Calculated properties

Crystal; Space group; Theory; Result
Cd4SSe2Te; R3m, No. 160; HSE06 hybrid DFT; "volume of the conventional unit cell (hexagonal axes) 564.1 Å³; number of atoms in the cell 24"
Be2SnSiN4; I-4, No. 82; AM05; volume of the conventional unit cell (16 atoms) 154.0 Å³
TiPt3S6Te2; P3m1; HSE06+D3(BJ); volume of the conventional unit cell (Z = 1) 227.9 Å³
Ga3PAsSb; P3m1, No. 156; DFT-LDA; "volume of the conventional unit cell 139.0 Å³; number of atoms in the cell 6; volume per atom 23.17 Å³"